Calculated properties

Within r2SCAN+rVV10, the LaLuO₃(111)/Cu(110) interface (remark: an idealized interface; this method failed its lab check) is found to have an inverse interface capacitance with relaxed ions of 1.1 m²/F and an added equivalent oxide thickness with relaxed ions of 0.4 Å.
Within r2SCAN+rVV10, I41/amd ZrSiO4(110) on P63/mmc Ti(10-10) (remark: an idealized interface; this method failed its lab check) is found to have an inverse interface capacitance with relaxed ions of -1.0 m²/F and an added equivalent oxide thickness with relaxed ions of -0.3 Å.